First-principles data

crystal	space group	case	functional	cubic-to-harmonic force ratio in percent at classical thermal displacements	percentage contribution of four-phonon processes to the scattering of heat-carrying phonons	tunnelling contribution as a percentage of thermal conductivity
InCrCl6	C2	at 300 K	r²SCAN+U+rVV10	18	11	3
NiZr2S4	Cm	at 300 K	r²SCAN	18	4	1
Mg2In2Te5	P-3m1	at 300 K	r²SCAN+rVV10	23	17	7
CdSb2O6	P-31m	at 300 K	r²SCAN	13	8	2
Ca3Si9B36C	R3m	at 300 K	r²SCAN	12	1	1
BiScTe3	R3m	at 300 K	r²SCAN+rVV10	20	8	2
MgMnTeO6	P-31c	at 300 K	r²SCAN+U	12	4	2
BaAl2Te2Se2	Cccm	at 300 K	r²SCAN+rVV10	19	10	6